DFT results

Task: estimate the r2SCAN result for ScRhCu3Zn [R3m].
Answer: net magnetic moment 0.00 μB per atom

Task: estimate the r2SCAN result for Li2PtP [R-3m].
Answer: net magnetic moment 0.00 μB per atom